Calculated properties

[DFT-r2SCAN] La₈CoAu₂ (C2/m, No. 12): magnetisation μ0M = 0.049 T, electron spin polarisation at εF = 17 %
[r2SCAN+rVV10] C₁₂H₁₂Ag₂CoN₈ (P4̄2₁c, No. 114): magnetisation μ0M = 0.092 T
[r2SCAN+U] CuFe₂(PO₄)₃ (C2/c, No. 15): magnetisation μ0M = 0.44 T, electron spin polarisation at εF = 59 %
[DFT-r2SCAN] LiBa₂OsO₆ (Fm3̄m, No. 225): magnetisation μ0M = 0.087 T, electron spin polarisation at εF = 93 %
[DFT-r2SCAN] CePaSi2O8 (I-4m2): magnetisation μ0M = 0.075 T
[DFT-r2SCAN] Hf₂Ni₃Zn₂ (R3̄m, No. 166): magnetisation μ0M = 0.053 T, electron spin polarisation at εF = 35 %
[DFT-r2SCAN] CuCr2Se4 (Fd-3m): magnetisation μ0M = 0.44 T, electron spin polarisation at εF = 52 %; vs lab value: saturation moment per atom = 0.706 μB (spinel, 4 K)
[r2SCAN+U] cobalt ludwigite (Co₃O₂(BO₃)): magnetisation μ0M = 0.42 T